Computed values

Compound & Symmetry & Case & Functional & Remark & Result & measured \\
\hline
AuOF & R-3 & electrons & HSE06+SOC & - & Seebeck coefficient at 300 K (doping 1e+18 per cm³) -630 μV/K; Seebeck coefficient at 300 K (doping 1e+19 per cm³) -432 μV/K; Seebeck coefficient at 300 K (doping 1e+20 per cm³) -239 μV/K; Seebeck coefficient at 300 K (doping 1e+21 per cm³) -72 μV/K & - \\
Hf2ZrN4 & #63 & calculated at 600 K & r2SCAN meta-GGA & - & cubic forces at classical thermal displacements percent of harmonic 17; four phonon percent of heat carrying phonons scattering 17; tunnelling percent of conductivity 12 & - \\
Sc3Fe & Cmcm & - & r2SCAN meta-GGA & - & largest atomic moment 2.04 μB; magnetisation 0.00 T; size of the spin polarisation at Fermi level 0.00 %; lead of parallel spins over the best other order -55 meV per magnetic atom & - \\
MgPtZn & #38 & - & r2SCAN+SOC & - & density of states within about 0.2 eV of the Fermi level 0.261 states/eV per atom & - \\
Ti3V10O16 & #166 & - & r2SCANh & - & volume 11 Å³/atom & - \\
Fm-3m Co(100) on Cmc21 Bi2SiO5(100) & - & - & r2SCAN+rVV10 & - & shortest distance across 1.99 Å & - \\
SrAuGa4 & #63 & - & r2SCAN meta-GGA & - & volume 20 Å³/atom & - \\
CrAs2 & #12 & - & r2SCAN meta-GGA & - & volume 17 Å³/atom & - \\
Pb2EuAl3O8 & #224 & - & r2SCAN meta-GGA & - & mean electron mass 37.00 m_e & - \\
C24H20ClNO2Te2 & P-1 & - & r2SCAN+D3(BJ) & - & bulk modulus 8 GPa & - \\
tetragonal Nb5Se4(100) grown on tetragonal Li2CN2(101), fit 2 & - & - & r2SCAN+rVV10 & - & shortest distance across 2.38 Å; interface dipole 1.04 eV & - \\
Ba3Sr2Ti5O15 & #12 & geometry optimized with r2SCAN & r2SCANh & - & calculated band gap 3.0 eV & Ba0.6Sr0.4TiO3 (alloy, Pm-3m): optical gap = 3.1 eV (ceramic, UV-vis absorption) \\
Pb2PoI2 & R-3m & - & r2SCAN+rVV10 & - & energy above hull 17 meV/atom; cohesive energy 2.87 eV/atom; density 7.27 g/cm³; formation energy with spin-orbit coupling -0.447 eV/atom & - \\
monoclinic Ga2O3 & - & F_{O}-O_{i} complex & r2SCAN meta-GGA & the host may rearrange around F_O–O_i(+2); the host may rearrange around F_O–O_i(+1) & transition level above valence band (+2/+1) 0.25 eV & - \\
Ce2VCdAs2O2 & #115 & - & r2SCAN meta-GGA & - & cohesive energy 5.09 eV/atom; density 6.79 g/cm³ & - \\
YMg2Cr3S8 & R-3m & at 600 K & r2SCAN meta-GGA & - & frequency below which heat is carried in 100 nm grains (50%) 71 cm-1; frequency below which heat is carried in 100 nm grains (90%) 208 cm-1 & - \\
CrHPO3·2H2O & #19 & - & r2SCAN+U & - & elastic constant (C44) 17.1 GPa; elastic constant (C55) 23.3 GPa; elastic constant (C66) 26.7 GPa & - \\
Y2CoCuAl4 & #38 & - & r2SCAN meta-GGA & - & unscreened plasma energy of free electrons 3.57 eV; least unscreened plasma energy over polarisations 2.49 eV; lowest plasmon 14.74 eV; sunlight absorbed by an opaque piece 44 %; daylight through a 10 nm film 23 %; width of hyperbolic range 0.00 eV & - \\
P21/m ZrTe3(001) on Cmcm NbB(010) & - & - & r2SCAN+rVV10 & - & work of separation 2.65 J/m²; shortest distance across 2.72 Å; contact potential 0.93 eV & - \\
Co2O3 & Pbca & at 300 K & r2SCAN+U & - & lattice thermal conductivity within one 100 nm grain (a) 30 W/(m K); lattice thermal conductivity within one 100 nm grain (b) 29 W/(m K); lattice thermal conductivity within one 100 nm grain (c) 18 W/(m K) & - \\
Na2PtF6 & Fm-3m & - & vdW-DF2 & - & elastic constant C44 15.39 GPa; Poisson's ratio (Hill average) 0.331; longitudinal speed of sound in a polycrystal 3.637 km/s; transverse speed of sound in a polycrystal 1.829 km/s; elastic Debye temperature 251.5 K & - \\
Mg2ZnS3 & Cc & - & PET-OMat-S (machine-learned potential) & - & lowest optical phonon at the zone centre (negative if imaginary) 74.56 cm⁻¹ & - \\
Ca2Pt2Si & C2/c & - & r2SCAN meta-GGA & - & elastic constant (C11) 174 GPa; elastic constant (C12) 68.5 GPa; elastic constant (C13) 70.0 GPa; elastic constant (C22) 113 GPa; elastic constant (C23) 55.5 GPa; elastic constant (C33) 147 GPa & - \\
CrTeI & #59 & - & r2SCAN+rVV10 & - & states at Fermi level with spin-orbit coupling 0.20 per eV per atom & - \\
Sr2CuAuAl4 & #38 & - & r2SCAN meta-GGA & - & absorption of a small sphere in water (400 to 700 nm) 19 μm²/μm³; absorption of a small sphere in water (700 to 1350 nm) 7.7 μm²/μm³ & - \\
Co2Pt2PdMn2Ni & #12 & - & N12 & doubtful: it includes the strain energy of another functional's geometry & energy of formation -0.1 eV/atom & - \\
Ba3Ge2B6O16 & #2 & holes & r2SCAN+SOC & The holes are so heavy that they may hop rather than move in bands, which the calculation assumes & highest power factor over relaxation time (300 K) 5.7 ×10¹⁰ W/(m K² s); highest power factor over relaxation time (600 K) 5.6 ×10¹⁰ W/(m K² s); highest power factor over relaxation time (900 K) 5.0 ×10¹⁰ W/(m K² s) & - \\
melt-quenched amorphous aluminum hafnium oxynitride (Hf/(Al+Hf) = 0.45, N/(N+O) = 0.42) & - & - & r2SCAN+rVV10 & a learned potential made the glass; this method failed its lab check; its conductivities tend to be low & Allen-Feldman thermal conductivity (600 K) 1.03 W/(m K) & - \\
CsCd4P3 & #123 & - & r2SCAN+rVV10 & - & energy above hull 4 meV/atom; cohesive energy 2.38 eV/atom; density 5.47 g/cm³ & - \\
Ba4Rh2Ag5 & #10 & - & r2SCAN meta-GGA & - & resistivity times mean free path along worst axis 42.7 ×10⁻¹⁶ Ω m² & - \\
kieserite-type MgSeO4·H2O & C2/c & - & HSE06 hybrid DFT & - & electronic permittivity 2.52; refractive index 1.59; birefringence 0.073; reflectance below the gap 0.052; electronic polarisability 7.76 Å³ per formula unit & - \\
KZn4Sb3O12 & #146 & - & r2SCAN meta-GGA & - & mean electron mass 0.30 m_e & - \\